When Fe2CaSrO6 [P4/mmm] is calculated with TPSS (remark: another spin order may be lower), the net moment per formula unit is 6.87 μB.
We ran DFT (PBEsol) on Zr6PbSn [Pm-3] and found that its net moment per formula unit is 0.00 μB.
We ran r2SCAN+U on CsMnO2 [C2/c] and found that its net moment per formula unit is 0.00 μB.
When MoTe2 [P3m1] is calculated with r2SCAN+D4, the net moment per formula unit is 0.00 μB.
We ran r2SCAN+rVV10 on WS4 [Ibam] and found that its net moment per formula unit is 0.00 μB.
When C6H18Cr2N12 [R-3] is calculated with optB86b-vdW (remark: another spin order may be lower), the net moment per formula unit is 6.00 μB.
When Cr3CuTeS4 [Pna2_1] is calculated with DFT (r2SCAN) (remark: the magnetic order is undecided), the net moment per formula unit is 6.00 μB.
When CrLa2O4 [I4/mmm] is calculated with r2SCAN+U, the net moment per formula unit is 0.00 μB.
We ran DFT (r2SCAN) on silver chromium diselenide [R3m] and found that its net moment per formula unit is 3.0 μB.
When Sc8TiN6 [R-3] is calculated with DFT (r2SCAN), the net moment per formula unit is 0.00 μB.
We ran DFT (r2SCAN) on Pt4Ge [Cmcm] and found that its net moment per formula unit is 0.00 μB.
When WCrO3 [R-3c] is calculated with DFT (PBEsol) (remark: another spin order may be lower), the net moment per formula unit is 3.91 μB.
When Mn3Pb2O8 [R-3m] is calculated with PBE+U (remark: other calculations of this phase find no net moment), the net moment per formula unit is 9.00 μB.
When ScBe2F7 [C2/c] is calculated with PBE0, the net moment per formula unit is 0.00 μB.
When KCa2La2Fe2TiSbO12 [P-1] is calculated with DFT (r2SCAN) (remark: the magnetic order is undecided), the net moment per formula unit is 5.00 μB.
When OsFeZr4B4 [Pmm2] is calculated with DFT (PBE), the net moment per formula unit is 0.35 μB.
We ran DFT (r2SCAN) on brownmillerite (tetracalcium aluminoferrite) and found that its net moment per formula unit is 0.00 μB.
When Rb4Cu2Cd5S8 [P-42m] is calculated with DFT (r2SCAN), the net moment per formula unit is 0.00 μB.
When Y2MnGa8 [P4/mmm] is calculated with DFT (r2SCAN), the net moment per formula unit is 0.00 μB.
When Li2CdGe [I4/mmm] is calculated with DFT (r2SCAN), the net moment per formula unit is 0.00 μB.
When IrRhOs6 [P-6m2] is calculated with DFT (r2SCAN), the net moment per formula unit is 0.00 μB.
When Ca4SrO5 [C2/m] is calculated with r2SCAN0, the net moment per formula unit is 0.00 μB.
When BiSb3Te3 [R-3m] is calculated with r2SCAN+rVV10, the net moment per formula unit is 0.00 μB.
We ran DFT (r2SCAN) on MnPO4·6H2O [P1] (remark: the magnetic order is undecided) and found that its net moment per formula unit is 4.00 μB.
We ran DFT (r2SCAN) on Cu6ZnSn [R-3m] and found that its net moment per formula unit is 0.00 μB.
When SrCa2Bi2 [Pnma] is calculated with r2SCANh, the net moment per formula unit is 0.00 μB.
When SnCr2Te4 [Fd-3m] is calculated with r2SCAN+rVV10, the net moment per formula unit is 6.38 μB.
We ran r2SCAN+rVV10 on selenium dioxide [Pbcm] and found that its net moment per formula unit is 0.00 μB.
We ran DFT (r2SCAN) on Zr3C2Cl2 [P-3m1] and found that its net moment per formula unit is 0.00 μB.
We ran DFT (r2SCAN) on ZrAsTe [Immm] and found that its net moment per formula unit is 0.00 μB.
We ran DFT (PBEsol) on Ba2UMnS6 [Fm-3m] (remark: another spin order may be lower) and found that its net moment per formula unit is 5.0 μB.
When RbRhP [P4/nmm] is calculated with DFT (r2SCAN), the net moment per formula unit is 0.00 μB.